DFT results

Calculations on LaHI2 (P63/mmc) (temperature: 300, carriers: holes, doping: 19) with DFT-r2SCAN yield a fraction of hole scattering due to polar phonons in the pure crystal at 300 K of 92 %, a hole deformation potential Ξ_h of 1.0 eV and a high-frequency dielectric constant ε_∞ used in the AMSET calculation of 4.8.